Calculated properties

crystal  symmetry  method  strongest infrared line [cm-1]  strongest infrared line's intensity [km/mol]  total infrared intensity [km/mol]  highest polar longitudinal frequency [cm-1]
Rb₂PtAs₂  No. 63  r2SCAN+rVV10 and r2SCAN  87  69.1  313  282
InGaBr₄  No. 13  r2SCAN+rVV10 and r2SCAN  259  164  605  290
W₂MoTe₂Se₄  No. 187  r2SCAN+rVV10 and r2SCAN  242  331  355  302
Y₂CoTiO₆  No. 14  r2SCAN+U and HSE06  361  1456  11092  716
LiHoSe₂  No. 166  r²SCAN  153  827  1578  316
Sr₂ZnZrS₅  No. 36  r²SCAN  144  1224  4508  360
Na₂ZrGe₂O₇  No. 2  r²SCAN  707  1250  9242  957
2H-tungsten(IV) selenide  -  r2SCAN+rVV10 and r2SCAN  248  26.6  30.6  309